Computed values

DFT-r2SCAN gives Ag2 O2 Sr1 (space group No. 141) a unit cell volume of 333.6 Å³, a number of atoms in the cell of 20 and a volume per atom of 16.68 Å³. DFT (LDA) gives TiZn2Ga (space group P4/mmm) a unit cell volume (Z = 1) of 55.74 Å³. WC predicts that fcc Co has a volume of the unit cell (4 atoms) of 41.98 Å³. SevenNet-l3i5 (machine-learned potential) predicts that In1 O3 Sc1 (space group No. 156) has a unit cell volume of 61.23 Å³, a number of atoms in the cell of 5 and a volume per atom of 12.25 Å³. DFT-PBEsol predicts that SrAgSF (space group P4/nmm) has a unit cell volume of 145.5 Å³, a number of formula units Z of 2 and a volume per atom of 18.18 Å³. optPBE-vdW predicts that VZnAl2 (space group I-4m2) has a unit cell volume of 117.3 Å³ and a number of formula units Z of 2. DFT (LDA) gives Co1 Cu1 P2 Y1 (space group No. 119) a cell volume V of 136.1 Å³ and a number of formula units Z of 2. SevenNet-l3i5 (machine-learned potential) gives As3 Ga2 In2 Sb1 (space group No. 8) a unit cell volume of 453.2 Å³ and a number of formula units Z of 2. r²SCAN+U+rVV10 predicts that Ni1 O6 Sb3 (space group No. 55) has a unit-cell volume (80 atoms) of 1246 Å³. DFT (LDA) gives Li2 S4 W1 (space group No. 121) a volume of the conventional unit cell (14 atoms) of 310.9 Å³ and a volume per atom of 22.21 Å³. DFT-PBEsol predicts that T-YTaO4 (space group No. 88) has a conventional cell volume (24 atoms) of 290.6 Å³. DFT-r2SCAN gives Mo2RhB2 (space group Immm) a volume of the conventional unit cell of 111.1 Å³, a number of atoms in the cell of 10 and a volume per atom of 11.11 Å³. PET-OMat-S (machine-learned potential) predicts that S1 Se3 Sn5 Te1 (space group No. 160) has a unit cell volume (hexagonal axes, 30 atoms) of 850.0 Å³ and a volume per atom of 28.33 Å³. DFT-PBE gives zinc-blende ZrC (space group F-43m) a cell volume (Z = 4) of 132.3 Å³. DFT (LDA) predicts that Cd2Hg2ZnTe5 (space group Cm) has a cell volume of 645.0 Å³ and a number of formula units Z of 2. DFT-PBE gives La2 Li1 Ni1 Sb4 (space group No. 115) a unit-cell volume of 201.2 Å³ and a number of atoms in the cell of 8. DFT-PBEsol gives rock-salt TiN a unit cell volume (Z = 4) of 74.62 Å³. DFT-r2SCAN predicts that ZrTaV4 (space group F-43m) has a conventional cell volume (Z = 4) of 376.8 Å³. DFT-r2SCAN gives Na5LaP8O24 (space group P422) a cell volume V (Z = 1) of 476.9 Å³. DFT-r2SCAN predicts that Ga10 O19 Si2 (space group No. 36) has a unit-cell volume of 1463 Å³ and a number of atoms in the cell of 124. DFT-r2SCAN gives C2 Gd1 Rh1 (space group No. 38) a volume of the unit cell (Z = 2) of 109.2 Å³. DFT-PBEsol predicts that Mg1 P1 Pd5 (space group No. 123) has a volume of the unit cell of 103.4 Å³ and a number of atoms in the cell of 7. DFT-r2SCAN gives Ni4RhAl5 (space group P4/mmm) a volume of the unit cell of 120.6 Å³, a number of atoms in the cell of 10 and a volume per atom of 12.06 Å³. DFT-HSE06 predicts that O8 Sn3 Ti1 (space group No. 21) has a unit cell volume (24 atoms) of 312.5 Å³ and a volume per atom of 13.02 Å³. r²SCAN+rVV10 gives Ag1 Li2 Nd1 O1 S1 Te1 (space group No. 59) a cell volume V (Z = 2) of 266.7 Å³ and a volume per atom of 19.05 Å³. SevenNet-l3i5 (machine-learned potential) gives Br1 Cu4 N1 (space group No. 215) a cell volume of 108.0 Å³, a number of atoms in the cell of 6 and a volume per atom of 18.00 Å³. r²SCAN+rVV10 gives Ce1 Ni1 (space group No. 63) a volume of the conventional unit cell (Z = 4) of 159.5 Å³ and a volume per atom of 19.94 Å³. DFT-PBE predicts that Cr1 Ge2 La1 Mn1 (space group No. 119) (remark: not the ground state) has a volume of the unit cell of 188.5 Å³ and a number of formula units Z of 2. DFT-PBEsol gives Mo1 Nb1 W6 (space group No. 47) a volume of the unit cell (8 atoms) of 126.6 Å³. DFT-r2SCAN gives β1-K2ThF6 a unit-cell volume (Z = 1) of 142.4 Å³. DFT-r2SCAN gives Ir2 Ta5 Zr1 (space group No. 115) a unit cell volume of 139.2 Å³, a number of atoms in the cell of 8 and a volume per atom of 17.40 Å³. DFT-r2SCAN predicts that Hg2Hf7O16 (space group R-3) has a unit cell volume (hexagonal axes, 75 atoms) of 928.5 Å³.